Computed values

Calculations on LiNiSbO4 (Imma, no. 74) with r2SCAN+U yield a magnetic moment of 0.00 μB/formula unit.
Calculations on Mn2Fe3Sb4 (C2/m) with r2SCAN yield a total spin moment of 0.00 μB per formula unit.
With PBEsol, we obtain for Zr<sub>2</sub>CoFeIn (Cmmm, orthorhombic) (remark: another spin order may be lower) a magnetic moment per formula unit of 1.27 μB.
With r2SCAN, we obtain for MnFeCo (I4mm, tetragonal) a magnetic moment per formula unit of 7.55 μB.
Calculations on GdFeB4 (Cmmm) with r2SCAN yield a magnetic moment per formula unit of 5.44 μB.
With r2SCAN, we obtain for HfNbSi<sub>2</sub> (I4/mmm, tetragonal) a net moment of 0.00 μB/formula unit.
With r2SCAN, we obtain for YScAl<sub>3</sub> (Pmmn, orthorhombic) a total spin moment of 0.00 μB per formula unit.
Calculations on LuBi2O4Cl (P4/mmm) with r2SCAN yield a magnetic moment of 0.00 μB/formula unit.
With r2SCAN, we obtain for RbAgZrS3 (Cmc21) a magnetic moment of 0.00 μB/formula unit.
Calculations on AsSI (P21/c) with r2SCAN+rVV10 yield a total spin moment per formula unit of 0.00 μB.
Calculations on NdPdPb2 (Cmcm) with PBEsol (remark: another spin order may be lower) yield a total magnetic moment of 3.52 μB/formula unit.
Calculations on LiBH4 (Pnma) with rev-vdW-DF2 yield a total spin moment per formula unit of 0.00 μB.
Calculations on manganese gallium nitride (P4/mmm, tetragonal) with AM05 (remark: not the ground state) yield a magnetic moment of 0.00 μB per formula unit.
With r2SCAN, we obtain for Zr<sub>2</sub>Nb<sub>2</sub>Zn (P4/mmm, tetragonal) a total magnetic moment of 0.00 μB per formula unit.
With B3PW91, we obtain for GdTlSe2 (R-3m) (remark: other calculations of this phase find no net moment) a total spin moment per formula unit of 7.0 μB.
With r2SCAN, we obtain for CsAuS (Cmcm, orthorhombic) a magnetic moment of 0.00 μB per formula unit.